First-principles data

compound	symmetry	system	observed	functional	result
yttrium scandium oxide YScO3	#73	-	YScO3 (perovskite, Pnma): density 4.931 g/cm³ (from unit-cell volume)	r2SCAN meta-GGA	volume at 300 K 13.53 Å³/atom; density at 300 K 4.46 g/cm³; static bulk modulus 162 GPa; bulk modulus at 0 K 158 GPa; bulk modulus at 300 K 155 GPa; heat capacity at constant pressure at 300 K 99.5 J/(mol K)
TmB2C2	#127	-	-	r2SCAN meta-GGA	energy above hull 0.0 meV/atom; states at Fermi level 0.16 per eV per atom; unenhanced Sommerfeld coefficient 1.90 mJ/(mol K²); density 7.28 g/cm³
(0001)-oriented intermetallic Co2AuSn4 surface	#166	film thickness 9.0 Å	-	PBEsol+DMFT	electronic heat capacity coefficient γ 10.255 mJ/(mol K²)
intermetallic TiCoIrAl	#93	-	-	PBEsol+DMFT	electronic heat capacity coefficient γ 19.148 mJ/(mol K²)
copper gold indium sulfide Cu2AuInS4	#121	-	-	r2SCAN meta-GGA	energy above hull 94 meV/atom; cohesive energy 3.52 eV/atom; states at Fermi level 0.71 per eV per atom; unenhanced Sommerfeld coefficient 13.36 mJ/(mol K²); density 5.78 g/cm³; formation energy with spin-orbit coupling -0.342 eV/atom
intermetallic Mg4Ag2Ga	#166	-	-	r2SCAN meta-GGA	energy above hull 81 meV/atom; cohesive energy 2.31 eV/atom; states at Fermi level 0.33 per eV per atom; unenhanced Sommerfeld coefficient 5.39 mJ/(mol K²); density 4.53 g/cm³
HfV2	I41/amd	-	HfV2 (C15 Laves (MgCu2 type), Fd-3m): band gap 0 eV (a metal, no gap); HfV2 (Laves phase, Fd-3m): Sommerfeld coefficient 65.1 mJ/(mol K²)	PBEsol+DMFT at 600 K with a fixed double counting, paramagnetic	paramagnet's gap by DMFT 0.0 eV; mass enhancement by DMFT 1.29; electronic heat capacity coefficient γ by DMFT, per formula unit 21.5 mJ/(mol K²); largest instantaneous local moment along one axis by DMFT 1.95 μB; paramagnet's largest lasting local moment along one axis by DMFT 0.47 μB
Zr3Pd3In2Al	Amm2	-	-	r2SCAN meta-GGA	energy above hull 1 meV/atom; cohesive energy 4.92 eV/atom; states at Fermi level 0.33 per eV per atom; unenhanced Sommerfeld coefficient 7.02 mJ/(mol K²); density 8.30 g/cm³
intermetallic ZrRuNiGa	#216	-	-	PBEsol+DMFT	electronic heat capacity coefficient γ 8.808 mJ/(mol K²)
thallium bismuth telluride TlBiTe2	#166	-	-	r2SCAN+rVV10	vibrational entropy (50 K) 55.6 J/(mol K); vibrational entropy (100 K) 112.4 J/(mol K); vibrational entropy (200 K) 178.4 J/(mol K); vibrational entropy (298 K) 217.6 J/(mol K); vibrational entropy (600 K) 286.8 J/(mol K); vibrational entropy (1000 K) 337.6 J/(mol K)
Sb2Te3	P-3m1	-	Sb2Te3 (trigonal, R-3m): standard entropy 234 J/(mol K)	r2SCAN+rVV10	vibrational entropy (50 K) 47.0 J/(mol K); vibrational entropy (100 K) 111.5 J/(mol K); vibrational entropy (200 K) 191.0 J/(mol K); vibrational entropy (298 K) 239.5 J/(mol K); vibrational entropy (600 K) 326.0 J/(mol K); vibrational entropy (1000 K) 389.5 J/(mol K)
calcium nickel oxide CaNiO3	#140	-	-	PBEsol+DMFT	electronic heat capacity coefficient γ 0.310 mJ/(mol K²)
intermetallic Sc2Zr3In3	#47	-	-	r2SCAN meta-GGA	energy above hull 55 meV/atom; cohesive energy 4.41 eV/atom; states at Fermi level 0.84 per eV per atom; unenhanced Sommerfeld coefficient 15.92 mJ/(mol K²); density 6.57 g/cm³
Hf3Ti2Al	Cmmm	-	-	r2SCAN meta-GGA	energy above hull 59 meV/atom; cohesive energy 5.47 eV/atom; states at Fermi level 0.79 per eV per atom; unenhanced Sommerfeld coefficient 11.10 mJ/(mol K²); density 9.27 g/cm³; formation energy with spin-orbit coupling -0.135 eV/atom
zircon-type GdVO4	-	-	GdVO4 (zircon type, I41/amd): heat capacity 136.27 J/(mol K) (single crystal, 330 K, Nd-doped)	r2SCAN meta-GGA	isochoric heat capacity (50 K) 19.2 J/(mol K); isochoric heat capacity (100 K) 52.8 J/(mol K); isochoric heat capacity (200 K) 91.8 J/(mol K); isochoric heat capacity (298 K) 111.6 J/(mol K); isochoric heat capacity (600 K) 136.2 J/(mol K); isochoric heat capacity (1000 K) 144.6 J/(mol K)
NbPtGa	P63/mmc	-	-	r2SCAN meta-GGA	energy above hull 84 meV/atom; cohesive energy 5.62 eV/atom; states at Fermi level 0.55 per eV per atom; unenhanced Sommerfeld coefficient 3.87 mJ/(mol K²); density 12.55 g/cm³; formation energy with spin-orbit coupling -0.629 eV/atom
Sc6SbP3S2	#12	-	-	r2SCAN meta-GGA	energy above hull 46 meV/atom; cohesive energy 5.31 eV/atom; states at Fermi level 0.32 per eV per atom; unenhanced Sommerfeld coefficient 9.0 mJ/(mol K²); density 3.88 g/cm³; formation energy with spin-orbit coupling -1.746 eV/atom
intermetallic V3Ag	#65	-	-	PET-OMAD-S (machine-learned potential)	lowest optical phonon at the zone centre (negative if imaginary) 40.11 cm⁻¹; mean linear thermal expansion coefficient at 300 K 10.26 10⁻⁶/K; mean Grüneisen parameter at 300 K 1.764; heat capacity at constant pressure at 300 K 94.84 J/(mol K); entropy at 298.15 K 128.32 J/(mol K)
HfS3	P21/m	-	-	r2SCAN+rVV10	isochoric heat capacity (50 K) 19.6 J/(mol K); isochoric heat capacity (100 K) 48.4 J/(mol K); isochoric heat capacity (200 K) 78.0 J/(mol K); isochoric heat capacity (298 K) 88.4 J/(mol K); isochoric heat capacity (600 K) 96.8 J/(mol K); isochoric heat capacity (1000 K) 98.8 J/(mol K)
hafnium niobium carbide Hf2NbC3	#164	-	-	PBEsol+DMFT	electronic heat capacity coefficient γ 3.888 mJ/(mol K²)
cobalt boride CoB	#62	-	Sommerfeld coefficient 0.66 mJ/(mol K²)	PBEsol+DMFT	electronic heat capacity coefficient γ 0.618 mJ/(mol K²)
Y8Ge3PS4	#166	-	-	r2SCAN meta-GGA	energy above hull 18 meV/atom; cohesive energy 5.55 eV/atom; states at Fermi level 0.17 per eV per atom; unenhanced Sommerfeld coefficient 6.2 mJ/(mol K²); density 4.86 g/cm³
intermetallic CrMnNi14	#123	-	-	r2SCAN meta-GGA	energy above hull 29 meV/atom; cohesive energy 4.51 eV/atom; states at Fermi level 1.28 per eV per atom; unenhanced Sommerfeld coefficient 48.3 mJ/(mol K²); density 8.87 g/cm³
Mo2Si	P-31m	-	-	PBEsol+DMFT	electronic heat capacity coefficient γ 3.117 mJ/(mol K²)
Ta2MoMn	Pmma	-	-	r2SCAN meta-GGA	energy above hull 49 meV/atom; cohesive energy 6.31 eV/atom; states at Fermi level 0.62 per eV per atom; unenhanced Sommerfeld coefficient 5.84 mJ/(mol K²); density 13.8 g/cm³; formation energy with spin-orbit coupling -0.125 eV/atom
alpha-KHF2	#140	-	standard entropy 104.3 J/(mol K) (298 K)	r2SCAN meta-GGA	vibrational entropy (50 K) 10.0 J/(mol K); vibrational entropy (100 K) 34.8 J/(mol K); vibrational entropy (200 K) 73.6 J/(mol K); vibrational entropy (298 K) 100.0 J/(mol K); vibrational entropy (600 K) 154.0 J/(mol K); vibrational entropy (1000 K) 199.2 J/(mol K)
La6Sb2AsSe3	C2/m	-	-	r2SCAN+rVV10	energy above hull 15 meV/atom; cohesive energy 5.47 eV/atom; states at Fermi level 0.40 per eV per atom; unenhanced Sommerfeld coefficient 11.4 mJ/(mol K²); density 6.29 g/cm³; formation energy with spin-orbit coupling -1.964 eV/atom
ordered PbNb0.5Ta0.5O3	#123	under 12 GPa pressure	-	PBEsol+DMFT	electronic heat capacity coefficient γ 6.165 mJ/(mol K²)
BaCaS2	R-3m	-	-	r2SCAN+rVV10	isochoric heat capacity (50 K) 27.2 J/(mol K); isochoric heat capacity (100 K) 63.2 J/(mol K); isochoric heat capacity (200 K) 88.0 J/(mol K); isochoric heat capacity (298 K) 94.0 J/(mol K); isochoric heat capacity (600 K) 98.4 J/(mol K); isochoric heat capacity (1000 K) 99.2 J/(mol K)
intermetallic TiV3Ga2	#12	-	-	r2SCAN meta-GGA	energy above hull 88 meV/atom; cohesive energy 4.34 eV/atom; states at Fermi level 0.49 per eV per atom; unenhanced Sommerfeld coefficient 6.90 mJ/(mol K²); density 6.48 g/cm³
Lu2WMo	P4mm	-	-	PBEsol+DMFT	electronic heat capacity coefficient γ 8.012 mJ/(mol K²)
intermetallic SrZn5	#62	-	-	r2SCAN, harmonic, at constant volume	harmonic heat capacity at 298 K by r2SCAN 144.0 J/(mol K)